{"formula": "TiVMoZn", "sg": "P4mm", "xc": "r2SCAN", "unit cell volume (Z = 1) [Å³]": 59.32, "volume per atom [Å³]": 14.83}
{"formula": "GaSeTe", "sg": "P1", "xc": "HISS", "unit cell volume (Z = 2) [Å³]": 167.1, "volume per atom [Å³]": 27.85}
{"formula": "ScHfZr3", "sg": "Cm", "xc": "r2SCAN", "unit cell volume (Z = 2) [Å³]": 232.2}
{"formula": "GaAl2As3", "sg": "P3m1", "xc": "HSE06", "unit cell volume [Å³]": 274.0, "number of formula units Z": 2}
{"formula": "orthorhombic perovskite yttrium indium oxide", "xc": "r2SCAN+rVV10", "unit cell volume (Z = 4) [Å³]": 256.2}
{"formula": "rock salt chromium nitride", "xc": "r2SCAN", "remark": "not the ground state; doubtful", "unit cell volume [Å³]": 73.61, "number of formula units Z": 4}
{"formula": "GdIn4", "sg": "P21/m", "xc": "MACE-MPA-0 (machine-learned potential)", "unit cell volume (10 atoms) [Å³]": 258.6, "volume per atom [Å³]": 25.86}
{"formula": "V2PtSi2", "sg": "P4/mbm", "xc": "r2SCAN", "unit cell volume [Å³]": 133.7, "number of formula units Z": 2}